Simulation summary

CsCl-type PdIn, under uniaxial strain of +2.25% in the [111] direction by WC → N(E) within ~0.2 eV of EF 0.370 states/eV per atom, mean Fermi velocity ⟨vF⟩ 9.568 10⁵ m/s
FrLiPo (P4/nmm, tetragonal) by HSE06 → cell volume per atom 39 Å³ per atom
CrB-type VB(111) surface by r²SCAN+rVV10 → surface energy γ 3.8 J/m²
HgGeAsBr (P3m1, trigonal) by r²SCAN + SOC → spin-orbit-induced spin splitting in the valence band 63 meV, conduction-band spin splitting 26 meV
Mg2Hf3GeO10 (Cm) by r²SCAN (remark: doubtful) → mh* (harmonic average over directions) 1.142 m₀
Fm-3m Pt(110) on Pm-3m Rb3AuO(110) by r²SCAN+rVV10 (remark: this method failed a lab check: work of separation) → work per unit area to separate the interface into two free surfaces 1.86 J/m²
CuGaSnSe4 (I-4, tetragonal) by r²SCAN → cell volume per atom 25 Å³ per atom
AuSn4Sb (R-3m, rhombohedral) by r²SCAN → formation energy from the elements 0.1 eV per atom
Nb2B3(010) [Cmcm] grown on magnesium fluoride (110) [P42/mnm] by r²SCAN+rVV10 → shortest distance across the interface 2.18 Å, interfacial dipole energy 0.04 eV
Al2Si2O7 (C2/c), Cl on O's site, site 8f at 0.21 0.42 0.11, in the growth that favours it most by r²SCAN with HSE06 band edges → ΔEf(q = +1) with the Fermi energy at the VBM -2.59 eV, ΔEf(q = 0) with the Fermi energy at the VBM 3.52 eV, ΔEf(q = -1) with the Fermi energy at the VBM 8.47 eV
BiInS2 (P21/m, monoclinic) by r²SCAN+rVV10 → theoretical energy band gap 0.0 eV
MnIn2SbO8 (Cmmm, orthorhombic) by r²SCAN+U → magnetic polarization J 0.16 T, DOS spin polarization at EF 94 %
C8H6N4OS (P-1, triclinic) by r²SCAN+rVV10 → formation energy from the elements 0.1 eV per atom
Pd2AuZn3 (P4/mmm), +1% biaxial strain in the (001) plane by r²SCAN → softest optical mode frequency at q = 0 (negative if unstable) 59.59 cm⁻¹
K2Pb2O3 (I213) by r²SCAN → bulk modulus 24 GPa
Mn3Sb4(N2H4)2(OH)2S8 (P-1, triclinic) by r²SCAN+rVV10 → vibrational contribution to the free energy at 50 K 139 meV/atom, vibrational contribution to the free energy at 100 K 137 meV/atom, vibrational contribution to the free energy at 200 K 125 meV/atom, vibrational contribution to the free energy at 298 K 106 meV/atom, vibrational contribution to the free energy at 600 K 18 meV/atom, vibrational contribution to the free energy at 1000 K -145 meV/atom